Calculated properties

Q: What does DFT-LDA give for NbAlPb2O6 [Fm-3m, #225]?
A: The unit cell volume is 464.6 Å³ and the number of atoms in the cell is 40.

Q: What does PET-OMAD-S (machine-learned potential) give for rock-salt KI?
A: The unit cell volume (8 atoms) is 343.9 Å³ and the volume per atom is 42.99 Å³.

Q: What does RPBE give for defect chalcopyrite In2HgSe4?
A: The unit cell volume is 455.7 Å³, the number of formula units Z is 2 and the volume per atom is 32.55 Å³.

Task: estimate the PET-OMAD-S (machine-learned potential) result for ZnAu2Sc [Fm-3m, #225].
Answer: unit cell volume 270.6 Å³ and number of formula units Z 4

Q: What does r2SCAN+D3(BJ) give for Nb9Te4Se2 [C2/m, #12]?
A: The unit cell volume (Z = 2) is 641.0 Å³.

Task: estimate the r²SCAN result for InLa4Te3 [I4/mmm, #139].
Answer: unit cell volume 555.6 Å³ and number of formula units Z 2

Q: What does MACE-MPA-0 (machine-learned potential) give for Ba3Sc2Cu2O5S2 [I4/mmm]?
A: The unit cell volume (28 atoms) is 476.6 Å³ and the volume per atom is 17.02 Å³.

Task: estimate the MACE-MPA-0 (machine-learned potential) result for VZrP [P-62m, #189].
Answer: unit cell volume 137.4 Å³, number of formula units Z 3 and volume per atom 15.27 Å³

Task: estimate the r2SCAN+D3(BJ) result for TeOS [P2_1/m, #11].
Answer: unit cell volume 112.9 Å³, number of formula units Z 2 and volume per atom 18.81 Å³

Q: What does GGA-PBEsol give for PdMg2H2 [I4/mmm, #139]?
A: The unit cell volume (10 atoms) is 116.9 Å³.

Q: What does MACE-MPA-0 (machine-learned potential) give for Rb3KSn2I12 [P1]?
A: The unit cell volume is 827.6 Å³ and the number of formula units Z is 1.

Q: What does r2SCAN+rVV10 give for InS [P6_3/mmc, #194]?
A: The unit cell volume (8 atoms) is 211.4 Å³.

Q: What does PET-OMAD-S (machine-learned potential) give for Sn2GePb [Pm]?
A: The unit cell volume (Z = 4) is 530.4 Å³.

Task: estimate the PET-MAD-S 1.6+D3(BJ) (machine-learned potential) result for SbS2 [C2/m, #12].
Answer: unit cell volume (Z = 8) 573.3 Å³ and volume per atom 23.89 Å³

Q: What does r2SCAN+SOC give for ZnPb3Se2Te2 [Pmm2, #25]?
A: The unit cell volume (8 atoms) is 251.1 Å³ and the volume per atom is 31.39 Å³.

Task: estimate the vdW-DF-C09 result for CaOCl [C2/m].
Answer: unit cell volume 225.4 Å³ and number of atoms in the cell 12

Task: estimate the AM05 result for PdTa2 [I4/mmm, #139].
Answer: unit cell volume 98.35 Å³ and number of formula units Z 2

Task: estimate the AM05 result for SnTa3 [P4/mmm, #123].
Answer: unit cell volume 72.43 Å³, number of formula units Z 1 and volume per atom 18.11 Å³

Task: estimate the r2SCANh result for Mo7OsMg24N32 [Cm, #8].
Answer: unit cell volume 1627 Å³ and number of atoms in the cell 128

Task: estimate the DFT-LDA result for NbTlAg2O4 [I-42m, #121].
Answer: unit cell volume (Z = 2) 246.8 Å³

Task: estimate the GGA-PBEsol result for Cd2HgS2Se [P3m1, #156].
Answer: unit cell volume (Z = 1) 156.2 Å³ and volume per atom 26.03 Å³

Task: estimate the r²SCAN result for RhPSe [R3, #146].
Answer: unit cell volume (hexagonal axes) 594.4 Å³ and number of atoms in the cell 36

Q: What does r²SCAN give for AlZn2PdY4 [R-3m, #166]?
A: The unit cell volume (hexagonal axes) is 540.5 Å³ and the number of formula units Z is 3.

Task: estimate the r2SCAN+rVV10 result for SnRbICl2 [Pnma, #62].
Answer: unit cell volume 682.2 Å³, number of atoms in the cell 20 and volume per atom 34.11 Å³